Calculated properties

1. PdCrO2 (C2/m): PET-OMat-S (machine-learned potential) (remark: doubtful) unit cell volume (8 atoms) 94.84 Å³, volume per atom 11.85 Å³
2. rhombohedral BaTiO3 (R3m): LDA unit cell volume (hexagonal axes) 184.6 Å³, number of formula units Z 3